{"compound": "TaMo2Si6", "space_group": "I4/mmm", "method": "DFT-r2SCAN", "volume of the unit cell [Å³]": 247.1, "number of atoms in the cell": 18}
{"compound": "Ni₆VTa", "space_group": "Pmm2", "method": "PET-OMat-S (machine-learned potential)", "conventional cell volume [Å³]": 93.91, "number of formula units Z": 1}
{"compound": "TaReTe4", "space_group": "Pmma", "method": "DFT-PBE", "cell volume V [Å³]": 345.2, "number of atoms in the cell": 12}
{"compound": "C₆H₉IS₃", "space_group": "P1̄", "method": "r²SCAN+rVV10", "volume of the unit cell (Z = 2) [Å³]": 510.7, "volume per atom [Å³]": 13.44}